Computed values

Compound & Space group & Case & Theory & Result \\
\hline
AlCuHg2S4 & I-42m & - & r²SCAN & magnetic moment per atom 0.00 Bohr magnetons per atom \\
TiSn9O20 & C2/m & (10-1) surface, ending in 5 O over TiSn9O10 & r²SCAN & surface relaxation Δz of the outer O atoms (relative to the slab center, outward positive) 0.02 Å \\